Compound & Space group & System & Theory & Remark & Result \\
\hline
ordered LiTa0.25Nb0.75O3 & R3, #146 & point defect Li_Ta & DFT-HSE06 & further charges may be stable & transition level above valence band (+1/0) 1.79 eV; transition level below conduction band (+1/0) 3.33 eV; transition level above valence band (0/-4) 2.16 eV; transition level below conduction band (0/-4) 2.95 eV \\
Bi3InSn2Se8 & C2/m, #12 & point defect Zr_In & r2SCAN+rVV10 with HSE06 band edges & - & transition level above valence band (+1/0) 0.65 eV; transition level below conduction band (+1/0) 0.00 eV \\
beta-lithium orthotantalate & - & point defect Ta_Li, site 8f at 0.04 0.1 0.13 & DD-RSH-CAM & further charges may be stable & transition level above valence band (0/-1) 6.30 eV; transition level below conduction band (0/-1) 1.65 eV; transition level above valence band (-1/-3) 6.69 eV; transition level below conduction band (-1/-3) 1.26 eV; transition level above valence band (-3/-4) 7.33 eV; transition level below conduction band (-3/-4) 0.62 eV \\
ZnGa2GeN4 & I-42m, #121 & point defect V_Zn & DFT-HSE06 & further charges may be stable & transition level above valence band (+1/-1) 0.78 eV; transition level below conduction band (+1/-1) 2.21 eV; transition level above valence band (-1/-2) 1.46 eV; transition level below conduction band (-1/-2) 1.53 eV \\
WMoO6 & Amm2 & O vacancy, site 4e at 0.5 0.24 0.34 & DFT-HSE06 & further charges may be stable & transition level above valence band (+2/+1) 2.19 eV; transition level below conduction band (+2/+1) 0.53 eV \\
stannite Cu2CdSiTe4 & - & point defect Si_Cu & DFT-HSE06 & - & transition level above valence band (+3/+1) 0.05 eV; transition level below conduction band (+3/+1) 1.24 eV; transition level above valence band (+1/0) 1.07 eV; transition level below conduction band (+1/0) 0.22 eV \\
In3AlO6 & R-3 & interstitial H & DD-RSH-CAM & - & transition level above valence band (+1/0) 4.52 eV; transition level below conduction band (+1/0) 0.03 eV \\
Zn2SnO4 (zinc orthostannate) & Cmmm, #65 & point defect Al_Sn & DFT-HSE06 & - & transition level above valence band (0/-1) 0.87 eV; transition level below conduction band (0/-1) 1.62 eV \\
ordered Hg0.5Cd0.25Zn0.25S & I-42m, #121 & point defect V_Zn & r2SCAN with HSE06 band edges & - & transition level above valence band (+4/+2) 0.29 eV; transition level below conduction band (+4/+2) 1.08 eV; transition level above valence band (+2/0) 0.55 eV; transition level below conduction band (+2/0) 0.82 eV; transition level above valence band (0/-2) 0.79 eV; transition level below conduction band (0/-2) 0.57 eV \\
HgBeS2 & I-42d, #122 & point defect Hg_S & DFT-HSE06 & - & transition level above valence band (+2/+1) 2.02 eV; transition level below conduction band (+2/+1) 0.47 eV; transition level above valence band (+1/0) 2.24 eV; transition level below conduction band (+1/0) 0.26 eV; transition level above valence band (0/-1) 2.47 eV; transition level below conduction band (0/-1) 0.02 eV \\
2H-aluminum nitride & - & (H_i + Ti_Al) complex & DFT-r2SCAN & - & transition level above valence band (+2/0) 1.67 eV; transition level above valence band (0/-1) 3.84 eV; transition level above valence band (-1/-2) 5.02 eV \\
ferroelectric orthorhombic hafnia & - & (V_O + Zr_Hf) complex & DFT-HSE06 & - & transition level above valence band (-1/-2) 5.43 eV; transition level below conduction band (-1/-2) 0.66 eV \\
Rb2AgAs3Se6 & P21/c, #14 & point defect As_Ag & r2SCAN+rVV10 with HSE06 band edges & further charges may be stable & transition level above valence band (+2/0) 0.59 eV; transition level below conduction band (+2/0) 1.55 eV \\
CuMg2GaS4 & I-42m, #121 & point defect Zn_Ga & DFT-HSE06 & further charges may be stable & transition level above valence band (0/-1) 0.52 eV; transition level below conduction band (0/-1) 2.44 eV \\
YAl7N8 & Cm, #8 & point defect N_i & DFT-HSE06 & - & transition level above valence band (+3/+2) 0.28 eV; transition level below conduction band (+3/+2) 4.25 eV; transition level above valence band (0/-1) 2.37 eV; transition level below conduction band (0/-1) 2.16 eV; transition level above valence band (-1/-3) 4.34 eV; transition level below conduction band (-1/-3) 0.18 eV \\
NaPO3NH3 (monosodium phosphoramidate) & P63, #173 & point defect C_N & DFT-HSE06 & - & transition level above valence band (+1/-1) 1.86 eV; transition level below conduction band (+1/-1) 5.20 eV \\
BaAu2P4 & Fddd, #70 & point defect V_P & DFT-HSE06 & further charges may be stable & transition level above valence band (+1/-1) 0.34 eV; transition level below conduction band (+1/-1) 0.35 eV \\
SrLaAsSe & R3m & interstitial H & DFT-HSE06 & - & transition level above valence band (+1/-1) 1.21 eV; transition level below conduction band (+1/-1) 0.15 eV \\
chalcopyrite silver thiogallate & I-42d, #122 & point defect S_i & DD-RSH-CAM & - & transition level above valence band (+1/0) 0.69 eV; transition level below conduction band (+1/0) 2.14 eV \\
ordered MgTe0.75S0.25 & Pmn21, #31 & point defect V_Te, site 2a at 0 0.16 0.61 & r2SCAN+rVV10 with HSE06 band edges & further charges may be stable & transition level above valence band (+2/0) 1.88 eV; transition level below conduction band (+2/0) 1.46 eV; transition level above valence band (0/-1) 2.95 eV; transition level below conduction band (0/-1) 0.39 eV \\
Ba3Te2O9 & P63/mmc, #194 & point defect F_O, site 12k at 0.16 0.33 0.09 & DFT-HSE06 & - & transition level above valence band (+1/-1) 2.78 eV; transition level below conduction band (+1/-1) 1.71 eV \\
BiAl2S4 & P4/nnc, #126 & point defect V_S & DD-RSH-CAM & - & transition level above valence band (+2/0) 2.03 eV; transition level below conduction band (+2/0) 1.79 eV; transition level above valence band (0/-1) 2.81 eV; transition level below conduction band (0/-1) 1.02 eV; transition level above valence band (-1/-2) 3.78 eV; transition level below conduction band (-1/-2) 0.05 eV \\
BaAlNbO5 & C2/c, #15 & point defect F_O, site 8f at 0.2 0.43 0.9 & r2SCAN with HSE06 band edges & further charges may be stable & transition level above valence band (+1/0) 3.76 eV \\
CdGeAsP & I212121, #24 & point defect In_Cd & DFT-HSE06 & - & transition level above valence band (+1/0) 1.05 eV; transition level below conduction band (+1/0) 0.00 eV \\
ordered GeTe0.8S0.2 & Imm2, #44 & point defect V_Te, site 4d at 0 0.1 0.13 & DFT-HSE06 & further charges may be stable & transition level above valence band (0/-1) 0.00 eV; transition level below conduction band (0/-1) 0.55 eV \\
magnesium metagermanate ilmenite & - & point defect V_Ge & DFT-HSE06 & - & transition level above valence band (-3/-4) 3.73 eV; transition level below conduction band (-3/-4) 2.20 eV \\
ordered Mg0.5Cd0.5Te & Pmn21, #31 & point defect Cd_Te & DD-RSH-CAM & further charges may be stable & transition level above valence band (+2/0) 1.62 eV; transition level below conduction band (+2/0) 1.28 eV; transition level above valence band (0/-1) 2.39 eV; transition level below conduction band (0/-1) 0.52 eV \\
Ag4HgGe2S7 & Cc, #9 & point defect Sr_Ag, site 4a at 0 0.11 0 & DFT-HSE06 & - & transition level above valence band (+1/0) 1.61 eV; transition level below conduction band (+1/0) 0.01 eV \\
Ba2Sn & Pnma & Sn vacancy & DD-RSH-CAM & further charges may be stable & transition level above valence band (+2/+1) 0.22 eV; transition level below conduction band (+2/+1) 0.02 eV; transition level above valence band (+1/0) 0.24 eV; transition level below conduction band (+1/0) 0.00 eV \\
Li8N2Te & I41md & S on N's site & DFT-HSE06 & further charges may be stable & transition level above valence band (+1/0) 3.36 eV; transition level below conduction band (+1/0) 0.03 eV \\
Sc3InS6 & R3, #146 & point defect S_In & r2SCAN with HSE06 band edges & - & transition level above valence band (+1/0) 0.94 eV; transition level below conduction band (+1/0) 1.46 eV; transition level above valence band (0/-1) 0.97 eV; transition level below conduction band (0/-1) 1.43 eV \\
enargite-type copper thiophosphate & - & point defect N_S, site 2a at 0 0.14 0.62 & r2SCAN with HSE06 band edges & - & transition level above valence band (0/-1) 0.13 eV; transition level below conduction band (0/-1) 2.11 eV \\